First-principles data

formula; symmetry; functional; theoretical band gap [eV]
CeSe2S; P21/m; HSE06; 1.46